Calculated properties

When FrRbNaSb (P-3m1) is calculated with HSE, the computed direct gap E<sub>g</sub>,dir is 0.703 eV, the G<sub>VRH</sub> is 6.32 GPa, the aggregate Young's modulus Y (VRH) is 15.53 GPa, the second-order elastic constant C<sub>11</sub> is 24.94 GPa, the second-order elastic constant C<sub>12</sub> is 8.12 GPa and the second-order elastic constant C<sub>13</sub> is 6.61 GPa.
We ran r2SCAN+rVV10 on Nb<sub>3</sub>WSe<sub>2</sub>S<sub>6</sub> (Imm2) (remark: metallic, and in good metals electrons carry most of the heat) and found that its bulk/shear modulus ratio is 1.59, its compressional wave velocity is 4.07 km s⁻¹, its transverse sound velocity is 2.38 km s⁻¹, its mean sound velocity v<sub>m</sub> is 2.64 km s⁻¹, its characteristic Debye temperature Θ is 291 K and its minimum lattice thermal conductivity is 0.67 W/mK.
We ran HSE on KAsS<sub>2</sub> (R-3) and found that its computed lowest direct bandgap is 2.67 eV.
When Ge<sub>In</sub> in c-indium oxide (under growth conditions most conducive to the defect, on the 8a site at (0, 0, 0)) is calculated with r2SCAN with HSE06 band edges (remark: further charges may be stable), the E<sub>f</sub>(q = +1, E<sub>F</sub> = E<sub>VBM</sub>) is -2.59 eV and the E<sub>f</sub>(q = 0, E<sub>F</sub> = E<sub>VBM</sub>) is -0.02 eV.
When CsTlSnS<sub>3</sub> (P-1) is calculated with r2SCAN+rVV10 shifted to the HSE06 gap, the long-wavelength index of refraction is 2.27, the high-frequency dielectric constant ε<sub>∞</sub> is 5.16, the real part of the complex refractive index at 589 nm is 2.43, the birefringence in the long-wavelength limit is 0.171, the birefringence Δn at 589 nm is 0.219 and the Abbe number V<sub>d</sub> is 9.4.
We ran r2SCAN+rVV10 on Fd-3m LaNi2(100) on C2/m Y2Si2O7(110) (remark: this method failed a lab check: work of separation) and found that its work of interfacial separation is 1.17 J/m².
We ran r2SCAN+rVV10 shifted to the HSE06 gap on Rb<sub>8</sub>As<sub>2</sub>Te (Immm) and found that its refractive index n along [100] at λ = 589 nm is 2.79, its index of refraction along b at a wavelength of 589 nm is 2.64 and its refractive index for 589 nm light polarised parallel to the c-axis is 2.77.
When La<sub>5</sub>Ag<sub>2</sub>Au (I4/mcm) is calculated with r²SCAN, the enthalpy of formation is -0.32 eV/atom.
When the (10-10) surface of Co2Rh (P63/mmc) is calculated with r²SCAN, the E<sub>vac</sub> − E<sub>F</sub> is 4.70 eV.
We ran r²SCAN on Ru2NiAl (Fm-3m) (+0.5% biaxial strain in the (001) plane) and found that its ρ<sub>calc</sub> is 9.357 g cm⁻³, its average distance from each atom to its closest neighbor is 2.550 angstrom, its minimum first-shell coordination distance d<sub>min</sub> of Ni is 2.550 angstrom, its maximum first-shell Ni–neighbour separation r<sub>max</sub> is 2.550 angstrom and its out-of-plane strain normal to (001) is -0.637 %.
We ran r²SCAN on RbCuZnS<sub>2</sub> (Cmme) and found that its first-neighbor distance r(Cu–S) is 2.15 angstrom, its first-neighbor distance r(Zn–S) is 2.38 angstrom and its first-neighbor distance r(Rb–S) is 3.41 angstrom.
When Ag<sub>3</sub>Sb<sub>3</sub>O<sub>6</sub>(PO<sub>4</sub>)<sub>2</sub> (P2<sub>1</sub>/c) is calculated with r²SCAN, the average Bader charge of Ag is 0.74 e, the average Bader charge of Sb is 3.17 e, the average Bader charge of P is 3.87 e and the average Bader charge of O is -1.39 e.